Calculated properties

compound, symmetry, method, (ρλ)_max (worst transport axis) [×10⁻¹⁶ Ω m²]
HfNb3Mo2, "P4/mmm, #123", r2SCAN, 14.7
VAlGe, "P4/nmm, #129", r2SCAN, 42.3
Ti3TaNb, "C2/m, #12", r2SCAN, 20.6
Pd5AgAu4, "P4/mmm, #123", r2SCAN, 15.3